DFT results

Task: estimate the PET-OMat-S (machine-learned potential) result for Ni5Te8 in C2/m.
Answer: unit cell volume 559.4 Å³ and number of formula units Z 2

Task: estimate the MACE-MPA-0 (machine-learned potential) result for Hg5Mg3Cd2S8TeSe in Pm.
Answer: unit cell volume (20 atoms) 543.2 Å³

Q: What does DFT-PBEsol give for ordered ScTe0.5Se0.5 in P-6m2?
A: The unit cell volume is 88.48 Å³ and the number of atoms in the cell is 4.

Q: What does r²SCAN+rVV10 give for C12H16Br2 in P2_1/c?
A: The unit cell volume (60 atoms) is 553.8 Å³.

Task: estimate the DFT-r2SCAN result for Ni2S3 in R-3.
Answer: unit cell volume (hexagonal axes) 456.8 Å³ and number of formula units Z 6

Task: estimate the DFT-r2SCAN result for TiNbGe in I4/mmm.
Answer: unit cell volume (Z = 4) 196.4 Å³

Q: What does DFT (LDA) give for AlSCl in P3m1?
A: The unit cell volume is 66.23 Å³ and the number of atoms in the cell is 3.

Q: What does DFT-r2SCAN give for AgMn(SeO4)2 in C2/m?
A: The unit cell volume is 322.3 Å³ and the number of atoms in the cell is 24.

Task: estimate the DFT-HSE06 result for Bi2SSe2 in Pnma.
Answer: unit cell volume 561.9 Å³ and number of formula units Z 4

Task: estimate the DFT-r2SCAN result for Ba4Mg(CN2)4F2 in I-4.
Answer: unit cell volume (38 atoms) 676.0 Å³ and volume per atom 17.79 Å³

Q: What does DFT-r2SCAN give for AlIn3Sb3As in Cm?
A: The unit cell volume is 509.2 Å³ and the number of formula units Z is 2.

Task: estimate the DFT-r2SCAN result for Cr4ZnAgS8 in F-43m.
Answer: unit cell volume (56 atoms) 1023 Å³

Q: What does r²SCAN+U+rVV10 give for KFeO2 in Pna21?
A: The unit cell volume is 251.8 Å³ and the number of atoms in the cell is 16.

Q: What does DFT-r2SCAN give for In2Ir2Sr in P2_1/m?
A: The unit cell volume (10 atoms) is 227.8 Å³.

Task: estimate the SCAN result for eta-Sn4Au in Ccce.
Answer: unit cell volume 504.3 Å³ and number of formula units Z 4

Q: What does DFT-r2SCAN give for FeCa2SbO6 in P2_1/m?
A: The unit cell volume is 234.0 Å³, the number of atoms in the cell is 20 and the volume per atom is 11.70 Å³.

Task: estimate the DFT-r2SCAN result for Zr5SiSn3 in P6_3/mcm.
Answer: unit cell volume 383.2 Å³ and number of atoms in the cell 18

Q: What does DFT-r2SCAN give for RhLi3O4 in Cmmm (remark: not the ground state)?
A: The unit cell volume is 140.3 Å³, the number of formula units Z is 2 and the volume per atom is 8.768 Å³.

Q: What does DFT-PBEsol give for Pt2FeZr5 in Pbam?
A: The unit cell volume (Z = 2) is 306.3 Å³.

Task: estimate the rMS-RPBEl result for tetragonal perovskite HfSrO3.
Answer: unit cell volume 278.6 Å³, number of formula units Z 4 and volume per atom 13.93 Å³

Task: estimate the DFT-HSE06 result for Pd18Ta2Cd3Mg in I4mm.
Answer: unit cell volume 750.7 Å³ and number of formula units Z 2

Q: What does DFT-PBE give for ReCoF6 in R-3?
A: The unit cell volume (hexagonal axes) is 336.0 Å³ and the number of atoms in the cell is 24.

Task: estimate the DFT-PBE result for SrBr2 in Pnma.
Answer: unit cell volume (12 atoms) 435.2 Å³

Task: estimate the DFT-r2SCAN result for V12RaS16 in Cm.
Answer: unit cell volume (58 atoms) 1054 Å³

Q: What does MACE-MPA-0+D3(BJ) (machine-learned potential) give for HfGeSnSiO8 in I-4m2?
A: The unit cell volume is 273.7 Å³ and the number of formula units Z is 2.

Task: estimate the DFT-HSE06 result for ZnCdSeTe in R3m.
Answer: unit cell volume (hexagonal axes) 347.8 Å³ and number of formula units Z 3

Task: estimate the PET-OMat-S+D3(BJ) (machine-learned potential) result for SO4 in C2/c.
Answer: unit cell volume (Z = 4) 335.6 Å³ and volume per atom 16.78 Å³

Q: What does PET-MAD-S 1.6 (machine-learned potential) give for chalcopyrite GaAgTe2?
A: The unit cell volume (16 atoms) is 492.4 Å³.

Task: estimate the PET-OMat-S (machine-learned potential) result for Ga2Ni12MoV in I4/mmm.
Answer: unit cell volume 366.1 Å³ and number of formula units Z 2

Task: estimate the PET-MAD-S 1.6 (machine-learned potential) result for Rh3Ta2 in Fdd2.
Answer: unit cell volume (40 atoms) 616.6 Å³ and volume per atom 15.41 Å³

Q: What does PBE+D3(BJ) give for GeSSe in P3m1?
A: The unit cell volume (Z = 1) is 62.06 Å³.

Q: What does DFT-PBE give for Cd2ZnTe3 in P3m1?
A: The unit cell volume is 203.8 Å³ and the number of atoms in the cell is 6.